DFT results

Mg3Zn3S2Se4 (Cm)
functional: r²SCAN
Se–neighbour distance averaged over the 4 closest atoms: 2.513 Å